DFT results

With PBEsol with the coupling to phonons, we obtain for Co2Ti4N3 in P4/mmm a Sommerfeld coefficient of 15.14 mJ/(mol K²).

With PBEsol with the coupling to phonons, we obtain for In3S4 in Fd-3m a Sommerfeld coefficient of 12.28 mJ/(mol K²).

Calculations on Ho3N2Se in P63/mmc with PBEsol with the coupling to phonons yield a Sommerfeld coefficient of 3.19 mJ/(mol K²).

Calculations on Zr6ZnBi2 in P-62m with PBEsol with the coupling to phonons yield a Sommerfeld coefficient of 11.92 mJ/(mol K²).